First-principles data

Calculations on Nb6MnRh [Pm-3] with r2SCAN yield a rigidity modulus of 86.6 GPa, a modulus of elasticity in tension of 224 GPa, a Poisson's ratio σ of 0.30, a mass density of 8.68 g/cm³, a K of 183 GPa and a universal anisotropy factor A<sub>U</sub> of 0.55.

Calculations on Co2MnSe4 [Fd-3m] (at 600 K) with r2SCAN yield a frequency below which phonons contribute 50% of κ<sub>L</sub> in 100 nm grains of 61 1/cm and a frequency below which phonons contribute 90% of κ<sub>L</sub> in 100 nm grains of 143 1/cm.

With r²SCAN+rVV10, we obtain for TlGeBr<sub>2</sub>Cl [Cm] a m<sub>h</sub>* (DOS) of 0.14 m_e, an effective density of states for holes at T = 300 K of 1.3e+18 per cm³ and an energy separation between the two highest valence bands of 2.29 eV.

Calculations on Fm-3m Pb(111) on Fm-3m Cs2GeF6(111) with r²SCAN+rVV10 (remark: this method failed a lab check: work of separation) yield a work of separation (WoS) of 0.196 J/m².

Calculations on Zr5Sn2C3 [R-3m] with r2SCAN yield an unscreened Drude plasma energy of 4.36 eV, a smallest principal Drude plasma energy ħω_p of 2.75 eV, a lowest plasmon energy of 16.64 eV, a solar absorptance of an opaque sample of 46 %, a T<sub>vis</sub> of a 10 nm film of 26 % and a width of the hyperbolic frequency range of 0.00 eV.

Calculations on p-type transport in BaZrN<sub>2</sub> [P4/nmm] with r²SCAN with spin–orbit coupling yield a S (300 K, doping 1e+18 cm⁻³) of 499 μV K⁻¹, a S (300 K, doping 1e+19 cm⁻³) of 306 μV K⁻¹, a S (300 K, doping 1e+20 cm⁻³) of 153 μV K⁻¹ and a S (300 K, doping 1e+21 cm⁻³) of 87 μV K⁻¹.

With HISS, we obtain for ScRhAu<sub>2</sub> [P4/mmm] a frequency of the lowest Γ-point optical mode (negative values denote imaginary frequencies) of 96.61 1/cm.

With r2SCAN, we obtain for Na<sub>3</sub>Al<sub>2</sub>(PO<sub>4</sub>)<sub>2</sub>F<sub>3</sub> [Cmc2<sub>1</sub>] a m<sub>e</sub>* of 0.54 m_e.

With r2SCAN, we obtain for SrMgPt2Al2 [P-3m1] a T<sub>vis</sub> of a 10 nm film of 39 %, a width of the hyperbolic frequency range of 0.63 eV and an average interband dielectric loss factor ε″ over the 800–2500 nm band of 19.

With r²SCAN with spin–orbit coupling, we obtain for electrons in BaAgAlF6 [P312] a S (300 K, doping 1e+18 cm⁻³) of -432 μV K⁻¹, a S (300 K, doping 1e+19 cm⁻³) of -240 μV K⁻¹ and a S (300 K, doping 1e+20 cm⁻³) of -84 μV K⁻¹.

Calculations on YRh<sub>12</sub>B<sub>6</sub> [R-3m] with r2SCAN yield a perceptual lightness L* of 82, an a* coordinate in CIELAB color space of 0.00, a yellowness (b*) of 3 and a chroma in the CIE L*a*b* colour space of 3.